Calculated properties

1. CuGaSi2P4 [I-4]: MPB, on r²SCAN with the gap of HSE06 min. pitch of two adjacent waveguides operating at 1550 nm 1079 nm